DFT results

At the rev-vdW-DF2 level, HBr in P63/mmc shows a volume of the unit cell of 70.77 Å³ and a number of formula units Z of 2. According to r2SCAN, Cu3In2Te2 in R-3m has a unit-cell volume (hexagonal axes, Z = 3) of 471.8 Å³. According to PBE+D3, tetragonal LaOF in P4/nmm has a cell volume of 97.49 Å³ and a number of formula units Z of 2. According to r2SCAN+rVV10, La2Sn2O5 in P21/m has a volume of the unit cell (Z = 2) of 304.9 Å³. At the r2SCAN level, Th3SeS2 in P-6m2 shows a volume of the unit cell (Z = 1) of 152.9 Å³. At the PBEsol level, ZrTaNb2N4 in P4mm shows a unit cell volume of 86.38 Å³ and a number of formula units Z of 1. At the r2SCAN level, Fe7SnN2 in P4/mmm shows a conventional cell volume (10 atoms) of 115.4 Å³ and a volume per atom of 11.54 Å³. At the PBE level, SnWO5 in Pmn21 shows a unit cell volume (14 atoms) of 205.8 Å³. At the PBEsol level, TiTa2W2Cr in C2/m shows a unit cell volume (12 atoms) of 191.0 Å³ and a volume per atom of 15.92 Å³. According to r2SCAN+rVV10, K4AgBiTe in R3m has a unit cell volume (hexagonal axes, Z = 3) of 892.9 Å³. At the PBE+D3(BJ) level, In2TeSe in R3m shows a volume of the conventional unit cell (hexagonal axes) of 385.3 Å³ and a number of formula units Z of 3. At the r2SCAN level, Zr6OsPb2 in P-62m shows a unit cell volume (9 atoms) of 203.4 Å³ and a volume per atom of 22.60 Å³. According to MACE-MPA-0 (machine-learned potential), cuprite Cu2O has a unit cell volume of 79.06 Å³ and a number of formula units Z of 2. At the PBEsol level, RbLaTi2O6 in Amm2 shows a volume of the unit cell of 241.2 Å³ and a number of atoms in the cell of 20. At the RPBE level, Ni2CuSn in P-6m2 shows a cell volume of 64.34 Å³ and a number of formula units Z of 1. At the r2SCAN+rVV10 level, BaSn2Te3 in P-3m1 shows a cell volume V of 213.5 Å³ and a number of atoms in the cell of 6.